monoclinic MnGeSe3 (space group P21/m), T/K = 300 | r²SCAN+rVV10 | 50% quantile of the κL-weighted phonon frequency distribution for a 100 nm grain size: 53 cm-1 | 90% quantile of the κL-weighted phonon frequency distribution for a 100 nm grain size: 103 cm-1
hexagonal IrAuS2 (space group P63/mmc), T/K = 600 | r2SCAN | 50% quantile of the κL-weighted phonon frequency distribution for a 100 nm grain size: 86 cm-1 | 90% quantile of the κL-weighted phonon frequency distribution for a 100 nm grain size: 156 cm-1
tetragonal ThSiO4 (space group I41/amd), T/K = 300 | r2SCAN | 50% quantile of the κL-weighted phonon frequency distribution for a 100 nm grain size: 79 cm-1 | 90% quantile of the κL-weighted phonon frequency distribution for a 100 nm grain size: 300 cm-1
triclinic V2MnTeO7 (space group P-1), T/K = 300 | r²SCAN+U | 50% quantile of the κL-weighted phonon frequency distribution for a 100 nm grain size: 56 cm-1 | 90% quantile of the κL-weighted phonon frequency distribution for a 100 nm grain size: 197 cm-1
orthorhombic perovskite NbSrO3, T/K = 300 | r2SCAN | 50% quantile of the κL-weighted phonon frequency distribution for a 100 nm grain size: 161 cm-1 | 90% quantile of the κL-weighted phonon frequency distribution for a 100 nm grain size: 405 cm-1
monoclinic Mn2CoS4 (space group C2/m), T/K = 300 | r2SCAN | 50% quantile of the κL-weighted phonon frequency distribution for a 100 nm grain size: 71 cm-1 | 90% quantile of the κL-weighted phonon frequency distribution for a 100 nm grain size: 221 cm-1
MgFe2PdO6 (space group R3), at 600 K | r²SCAN+U | 50% quantile of the κL-weighted phonon frequency distribution for a 100 nm grain size: 104 cm-1 | 90% quantile of the κL-weighted phonon frequency distribution for a 100 nm grain size: 212 cm-1
Cu2InAlTe4 (space group I-42m), at 600 K | r²SCAN+rVV10 | 50% quantile of the κL-weighted phonon frequency distribution for a 100 nm grain size: 39 cm-1 | 90% quantile of the κL-weighted phonon frequency distribution for a 100 nm grain size: 90 cm-1
Sr2Mn2O5 (space group Pbam), at 600 K | r²SCAN+U | 50% quantile of the κL-weighted phonon frequency distribution for a 100 nm grain size: 93 cm-1 | 90% quantile of the κL-weighted phonon frequency distribution for a 100 nm grain size: 310 cm-1
monoclinic Sn2AgAs3 (space group Cc), T/K = 300 | r²SCAN+rVV10 | 50% quantile of the κL-weighted phonon frequency distribution for a 100 nm grain size: 39 cm-1 | 90% quantile of the κL-weighted phonon frequency distribution for a 100 nm grain size: 100 cm-1
tetragonal Al2CS (space group I-42d), T/K = 600 | r2SCAN | 50% quantile of the κL-weighted phonon frequency distribution for a 100 nm grain size: 157 cm-1 | 90% quantile of the κL-weighted phonon frequency distribution for a 100 nm grain size: 288 cm-1
orthorhombic SrTeS3 (space group Pna21), T/K = 300 | r²SCAN+rVV10 | 50% quantile of the κL-weighted phonon frequency distribution for a 100 nm grain size: 35 cm-1 | 90% quantile of the κL-weighted phonon frequency distribution for a 100 nm grain size: 232 cm-1
orthorhombic AlSbO4 (space group Cmmm), T/K = 600 | r2SCAN | 50% quantile of the κL-weighted phonon frequency distribution for a 100 nm grain size: 169 cm-1 | 90% quantile of the κL-weighted phonon frequency distribution for a 100 nm grain size: 388 cm-1
trigonal RuAgTeO6 (space group P-31c), T/K = 300 | r2SCAN | 50% quantile of the κL-weighted phonon frequency distribution for a 100 nm grain size: 71 cm-1 | 90% quantile of the κL-weighted phonon frequency distribution for a 100 nm grain size: 275 cm-1
low-temperature 2H-MnBaO3, T/K = 300 | r²SCAN+U | 50% quantile of the κL-weighted phonon frequency distribution for a 100 nm grain size: 230 cm-1 | 90% quantile of the κL-weighted phonon frequency distribution for a 100 nm grain size: 427 cm-1
monoclinic NiAgF6 (space group P21/c), T/K = 600 | r²SCAN+U | 50% quantile of the κL-weighted phonon frequency distribution for a 100 nm grain size: 68 cm-1 | 90% quantile of the κL-weighted phonon frequency distribution for a 100 nm grain size: 164 cm-1